According to rigid-ion Morse (force field), ZrGeO4 (Cmmm) has a minimum optical phonon frequency ω$_{min}$ at the Γ point (imaginary modes negative) of 137.5 cm⁻¹.

At the r2SCAN+rVV10 level, C$_{17}$H$_{12}$ClN$_3$O$_5$ (P-1, No. 2) shows a principal EFG component V$_{zz}$ at the Cl site of 34.8 ×10²¹ V/m², an asymmetry parameter η of the Cl EFG tensor of 0.14, a Cl quadrupolar coupling constant C$_Q$ (absolute value) of 68.7 MHz and a highest Cl NQR frequency of 34.5 MHz.